Simulation summary

Mo2C [P-31m]; r2SCAN+rVV10; volume of the unit cell (Z = 3): 111.3 Å³
rock salt CaTe [No. 225]; hybrid DFT (HSE06); volume of the unit cell (Z = 4): 260.1 Å³; volume per atom: 32.51 Å³
SiGeS2Se2 [No. 74]; r2SCAN+D3(BJ); volume of the unit cell: 609.4 Å³; number of formula units Z: 4
SnHfO3 [No. 160]; PET-OMAD-S (machine-learned potential); volume of the unit cell (hexagonal axes): 211.0 Å³; number of formula units Z: 3
HfNi6Ge [No. 187]; DFT-PBEsol; volume of the unit cell: 93.97 Å³; number of formula units Z: 1; volume per atom: 11.75 Å³
Ta5Ni21Pt5Te10 [No. 79]; DFT (r2SCAN); volume of the unit cell: 1395 Å³; number of atoms in the cell: 82
Sc2Cd [No. 194]; DFT (LDA); volume of the unit cell: 127.0 Å³; number of formula units Z: 2
Cs2HfF6 [Fm-3m]; DFT-PBEsol; volume of the unit cell: 773.9 Å³; number of atoms in the cell: 36
TaSbO4 [No. 9]; DFT (r2SCAN); volume of the unit cell: 328.3 Å³; number of atoms in the cell: 24; volume per atom: 13.68 Å³
In6Al2O [No. 225]; DFT (r2SCAN); volume of the unit cell: 814.7 Å³; number of atoms in the cell: 36; volume per atom: 22.63 Å³
NbIr5Ga4 [No. 123]; DFT (r2SCAN); volume of the unit cell (Z = 1): 142.3 Å³; volume per atom: 14.23 Å³
Zr2PdPt3Al2 [P3m1]; HISS; volume of the unit cell (8 atoms): 135.6 Å³; volume per atom: 16.95 Å³
Hf2ZrS6 [C2/m]; PET-OMAD-S+D3(BJ) (machine-learned potential); volume of the unit cell (18 atoms): 365.7 Å³
ZnSeSC2O6F6 [No. 146]; rVV10; volume of the unit cell (hexagonal axes): 694.8 Å³; number of formula units Z: 3
NiGeO3 [R-3]; DFT (r2SCAN); volume of the unit cell (hexagonal axes): 287.6 Å³; number of formula units Z: 6; volume per atom: 9.586 Å³
V2WSe2S4 [No. 156]; r2SCAN+rVV10; volume of the unit cell (Z = 1): 173.2 Å³